Calculated properties

N12 run on Ca2H3F [Pmc21] finished: unit cell volume (12 atoms) = 141.9 Å³